{"compound": "Mo2TcO8", "space_group": "C2/m", "method": "r2SCAN+U", "net magnetisation per magnetic atom with non-collinear spins allowed [Bohr magnetons]": 0.00}